Computed values

DFT (r2SCAN) gives rock-salt SnAs (space group Fm-3m) a magnetic moment of 0.00 μB per formula unit.
DFT (r2SCAN) predicts that tetragonal CdClF (space group P4/nmm) has a total magnetic moment of 0.00 μB/formula unit.
DFT (r2SCAN) gives orthorhombic CsIr2La2Si7 (space group Cmcm) a total spin moment of 0.00 μB/formula unit.
DFT (r2SCAN) gives rhombohedral CHf2In2 (space group R-3m) a net moment per formula unit of 0.00 μB.
r2SCANh gives triclinic As4BaCaCs2K3Li3Ni2S4 (space group P-1) a net moment per formula unit of 0.00 μB.
r2SCAN+rVV10 predicts that trigonal Bi3Pd3Y (space group P3m1) has a total magnetic moment of 0.00 μB per formula unit.
DFT (r2SCAN) predicts that GdYbAl2O6 (space group P-3m1) (remark: 4f moments left out; another spin order may be lower) has a magnetic moment of 7.0 μB/formula unit.
DFT (r2SCAN) gives monoclinic In16TaTi47 (space group Cm) (remark: the magnetic order is undecided) a total magnetic moment of 0.26 μB/formula unit.